First-principles data

Q: What does PBEsol with the coupling to phonons give for RaAu (Cmcm)?
A: The Sommerfeld constant γ is 3.73 mJ/(mol K²).

Task: estimate the GGA-PBEsol result for ordered AlP₀.₅As₀.₅ (R3m, rhombohedral).
Answer: effective mass of electrons 0.32 m0

Q: What does r2SCAN+rVV10 give for CsInO2 (R-3m)?
A: The net magnetic moment μ is 0.0 μB/atom.

Experimentally, unstrained GeO2 (rutile, P42/mnm) has a band gap of 4.68 eV.
Q: What does HSE06@PBE give for tetragonal GeO₂ ((001) plane strained biaxially by +1.5%)?
A: The computed lowest direct bandgap is 3.265 eV.